Calculated properties

Formula & Symmetry & Case & Theory & Electronic specific-heat coefficient γ [mJ/(mol K²)] & expt. \\
\hline
Ta3Mn & P4/mmm & - & PBEsol+DMFT & 6.764 & - \\
CaNiGa6 & P4/mmm & - & PBEsol+DMFT & 5.040 & - \\
V2CrIr2CuGa2 & P-4m2 & in the Ti2CrIr2CuGa2 lattice & PBEsol+DMFT & 15.392 & - \\
CaRhGeSi2 & I4mm & (100) surface plane, 4.2 Å slab & PBEsol+DMFT & 7.045 & - \\
TiCo2In & Fm-3m & in the HfCo2In lattice & PBEsol+DMFT & 37.096 & - \\
MnN (manganese mononitride) & I4/m & - & PBEsol+DMFT & 5.200 & - \\
Sc2Ni2Si & Immm & - & PBEsol+DMFT & 10.265 & - \\
MgCoAu2B & P4/mmm & - & PBEsol+DMFT & 23.480 & - \\
MoRu6 & - & (001) slab, approximately 12 Å thick, {210} in cubic notation & PBEsol+DMFT & 23.317 & - \\
V2CN & P-6m2 & - & PBEsol+DMFT & 7.336 & - \\
Pt2NiSi4 & R-3m & (10-11) surface plane, 9.7 Å slab & PBEsol+DMFT & 6.356 & - \\
TaRuPd4 & F-43m & in the TaRuNi4 lattice & PBEsol+DMFT & 19.878 & - \\
Ca2WTiO6 & C2/m & - & PBEsol+DMFT & 11.04 & - \\
CrB-type molybdenum monoboride (MoB) & - & biaxial ε∥ = +1%, (100) plane & PBEsol+DMFT & 2.380 & unstrained MoB (phase not stated): Sommerfeld coefficient = 2.32 mJ/(mol K²) \\
PdPt2Al & P4/mmm & - & PBEsol+DMFT & 8.196 & - \\
Ru & Fm-3m & - & PBEsol+DMFT & 3.147 & Ru (A3, P63/mmc): Sommerfeld coefficient = 2.8 mJ/(mol K²) \\